Simulation summary

According to r2SCAN meta-GGA, BaGa3Al (space group I-4m2) has a resistivity at 300 K of a square wire 8 nm wide in r2SCAN of 54.8 μΩ cm. According to r2SCAN meta-GGA, cubic KB6 (space group Pm-3m, #221) has a resistivity at 300 K of a square wire 8 nm wide in r2SCAN of 28.0 μΩ cm. According to r2SCAN meta-GGA, orthorhombic LiCa2Ag2 (space group Immm, #71) has a resistivity at 300 K of a square wire 8 nm wide in r2SCAN of 19.6 μΩ cm. According to r2SCAN meta-GGA, hexagonal Ti4InC2S (space group P-6m2, #187) has a resistivity at 300 K of a square wire 8 nm wide in r2SCAN of 28.5 μΩ cm. At the r2SCAN meta-GGA level, CaNiAl2 (space group Cmcm) shows a resistivity at 300 K of a square wire 8 nm wide in r2SCAN of 22.3 μΩ cm. According to r2SCAN meta-GGA, cubic LaIr2 (space group Fd-3m, #227) has a resistivity at 300 K of a square wire 8 nm wide in r2SCAN of 99.0 μΩ cm. At the r2SCAN meta-GGA level, tetragonal ZrSnPo (space group P4/nmm, #129) shows a resistivity at 300 K of a square wire 8 nm wide in r2SCAN of 96.1 μΩ cm. According to r2SCAN meta-GGA, rhombohedral Y2CCl (space group R-3m, #166) has a resistivity at 300 K of a square wire 8 nm wide in r2SCAN of 40.8 μΩ cm. According to r2SCAN meta-GGA, orthorhombic CaPdGa2 (space group Cmcm, #63) has a resistivity at 300 K of a square wire 8 nm wide in r2SCAN of 31.6 μΩ cm. At the r2SCAN meta-GGA level, eta-Ti3N2 shows a resistivity at 300 K of a square wire 8 nm wide in r2SCAN of 49.6 μΩ cm. At the r2SCAN meta-GGA level, hexagonal SrRh3B2 (space group P6/mmm, #191) shows a resistivity at 300 K of a square wire 8 nm wide in r2SCAN of 27.0 μΩ cm. According to r2SCAN meta-GGA, L21 Au2HfIn has a resistivity at 300 K of a square wire 8 nm wide in r2SCAN of 32.1 μΩ cm. According to r2SCAN meta-GGA, cubic ThTl3 (space group Pm-3m, #221) has a resistivity at 300 K of a square wire 8 nm wide in r2SCAN of 25.5 μΩ cm. At the r2SCAN meta-GGA level, tetragonal NbMoGe4 (space group P4/mmm, #123) shows a resistivity at 300 K of a square wire 8 nm wide in r2SCAN of 36.8 μΩ cm. At the r2SCAN meta-GGA level, cubic Lu3TlN (space group Pm-3m, #221) shows a resistivity at 300 K of a square wire 8 nm wide in r2SCAN of 49.1 μΩ cm. At the r2SCAN meta-GGA level, ZrP (space group Fm-3m) shows a resistivity at 300 K of a square wire 8 nm wide in r2SCAN of 33.2 μΩ cm. According to r2SCAN meta-GGA, hexagonal LiNi2Sn3 (space group P-6m2, #187) has a resistivity at 300 K of a square wire 8 nm wide in r2SCAN of 18.8 μΩ cm. According to r2SCAN meta-GGA, tetragonal Ba2PtIrN2 (space group P4/mmm, #123) has a resistivity at 300 K of a square wire 8 nm wide in r2SCAN of 2.3 μΩ cm. According to r2SCAN meta-GGA, tetragonal Zr2CN (space group P4/mmm, #123) has a resistivity at 300 K of a square wire 8 nm wide in r2SCAN of 20.4 μΩ cm.